- Sc2Co (I4/mcm), (101) surface, ending in Sc over Co: r²SCAN electron work function 3.48 eV
- WMoIrAg (Pmm2), (010) slab, 6.7 Å thin film: v2-sregTM electron work function 5.00 eV
- Hf<sub>3</sub>TaSe<sub>8</sub> (P2/m), two-dimensional crystal, layer number N = 1: rev-vdW-DF2 electron work function 5.17 eV
- simple cubic Sb, (100) slab, terminated by Sb over Sb: r2SCAN+rVV10 electron work function 4.26 eV; vs expt.: Sb (R-3m): work function = 4.7 eV (single crystal, (100) face)
- Pd<sub>5</sub>TlAs (P4/mmm), (101) slab, terminated by Pd over Pd and TlAs: r²SCAN electron work function 4.43 eV
- SrCa<sub>2</sub>Zn<sub>4</sub> (Immm), (011) slab, terminated by half a plane of Sr over Zn: r²SCAN electron work function 2.94 eV
- Mn2GaGe (P21), (100) surface: r²SCAN electron work function 4.02 eV
- HfSn (P2<sub>1</sub>3), (111) slab, terminated by half a plane of Sn over 3 Hf: r²SCAN electron work function 3.97 eV
- Ba<sub>2</sub>SrRuO<sub>6</sub> (I4/m), (100) slab, terminated by O over O and Ba<sub>2</sub>SrRuO<sub>2</sub>: r²SCAN electron work function 4.87 eV
- A15 V<sub>3</sub>Ir, (221) slab: r²SCAN electron work function 4.11 eV
- HfV2 (I4122), (110) surface, ending in half a plane of Hf over 2 V: r²SCAN electron work function 3.57 eV
- Nb4RhPt3 (C2/m), (112) surface, ending in Nb4RhPt3 over Nb4RhPt3: r²SCAN electron work function 4.72 eV